Calculations on BiSrBaSbO6 (Cm) with r²SCAN+D3(BJ)-ATM yield a cell volume of 302.9 Å³, a number of formula units Z of 2 and a volume per atom of 15.15 Å³. With HSE06, we obtain for Ca2TiPtO6 (I4/m) a unit cell volume (Z = 2) of 226.2 Å³ and a volume per atom of 11.31 Å³. With LDA, we obtain for B2AsSb (P-4m2) a cell volume of 61.78 Å³ and a number of atoms in the cell of 4. Calculations on CdHfP2O8 (C2/m) with r2SCAN yield a cell volume of 311.0 Å³ and a number of formula units Z of 2. With r²SCAN+rVV10, we obtain for vanadium diselenide (Pa-3) a conventional cell volume of 240.7 Å³, a number of formula units Z of 4 and a volume per atom of 20.06 Å³. With PBE, we obtain for Hg6Cs2S7 (P42nm) a unit cell volume of 876.0 Å³ and a number of formula units Z of 2. Calculations on LaSnSiSb (Pmmm) with HSE06 yield a unit cell volume of 100.7 Å³, a number of formula units Z of 1 and a volume per atom of 25.17 Å³. With SCAN+rVV10, we obtain for MnMg2I4Br2 (C2/m) a volume of the conventional unit cell of 574.6 Å³ and a number of atoms in the cell of 18.